Q: What does PBEsol give for hcp tin?
A: The unit cell volume is 52.53 Å³, the number of atoms in the cell is 2 and the volume per atom is 26.26 Å³.

Q: What does PBEsol give for K2NaAlF6 (Fm-3m)?
A: The volume of the unit cell (40 atoms) is 537.5 Å³ and the volume per atom is 13.44 Å³.

Q: What does r2SCAN give for HoCuS2 (Pnma)?
A: The unit-cell volume (16 atoms) is 326.1 Å³.

Task: estimate the r2SCAN result for calcium iridate (CaIrO₃) (#182).
Answer: unit-cell volume (10 atoms) 135.1 Å³

Task: estimate the PBE result for Zr2SnC MAX phase (P63/mmc).
Answer: unit cell volume (Z = 2) 145.3 Å³

Q: What does PBEsol give for Au₁₁Mn₃ (#12)?
A: The conventional cell volume is 457.6 Å³ and the number of formula units Z is 2.

Task: estimate the PET-OMAD-S (machine-learned potential) result for HfBa₂Te₄ (#139).
Answer: cell volume V (Z = 2) 520.2 Å³

Q: What does BLYP give for simple cubic arsenic?
A: The cell volume V is 22.87 Å³, the number of atoms in the cell is 1 and the volume per atom is 22.87 Å³.

Q: What does GFN1-xTB (tight binding) give for B₂PAs (#8)?
A: The cell volume is 300.5 Å³ and the number of atoms in the cell is 24.

Task: estimate the r2SCAN result for GaV₄SiC₂ (#187).
Answer: unit cell volume 91.84 Å³ and number of atoms in the cell 8

Task: estimate the LDA result for β-silicon nitride.
Answer: volume of the unit cell 144.6 Å³ and number of atoms in the cell 14

Q: What does PBE give for HfRh3 (Pm-3m)?
A: The unit-cell volume (4 atoms) is 61.44 Å³ and the volume per atom is 15.36 Å³.